DFT results

r2SCAN run on Ni₂CuIn (space group Pmmn, no. 59) finished: unit cell volume = 103.4 Å³, number of formula units Z = 2
BLYP run on Si₇Ge (space group Cm, no. 8) finished: unit cell volume (16 atoms) = 353.1 Å³, volume per atom = 22.07 Å³
PBE run on GaAl₂H₉ (space group P-3m1, no. 164) finished: unit cell volume (12 atoms) = 124.7 Å³
SevenNet-0 (machine-learned potential) run on Mo₂IrZn (space group P4/mmm, no. 123) finished: unit cell volume = 59.47 Å³, number of formula units Z = 1, volume per atom = 14.87 Å³